| formula | space group | theory | result |
|---|---|---|---|
| MnRh2Zn | Fm-3m | r2SCAN | elastic tensor component C11 250 GPa; elastic tensor component C12 156 GPa; elastic tensor component C44 123 GPa |
| Ca2MnVO6 | P2_1/m | r²SCAN+U | elastic tensor component C11 273 GPa; elastic tensor component C12 111 GPa; elastic tensor component C13 119 GPa; elastic tensor component C22 332 GPa; elastic tensor component C23 99.7 GPa; elastic tensor component C33 248 GPa |
| NbRhP2 | Pnma | r2SCAN | elastic tensor component C11 326 GPa; elastic tensor component C12 121 GPa; elastic tensor component C13 104 GPa; elastic tensor component C22 358 GPa; elastic tensor component C23 150 GPa; elastic tensor component C33 338 GPa |
| BaCuGa | P2_13 | r2SCAN | elastic tensor component C11 68.8 GPa; elastic tensor component C12 34.1 GPa; elastic tensor component C44 21.7 GPa |